DFT results

* AuCu5Co4Hf6 (Amm2): HSE unit cell volume (Z = 2) 503.7 Å³
* Cu3NiLi (Cmcm): r²SCAN unit cell volume 225.0 Å³, number of formula units Z 4, volume per atom 11.25 Å³